Computed values

- LaYCu2O4 (space group No. 10): GGA-PBEsol (remark: doubtful: it relaxed to a cell whose proportions differ from the given one's by over 8%) conventional cell volume 130.9 Å³, number of formula units Z 1, volume per atom 16.37 Å³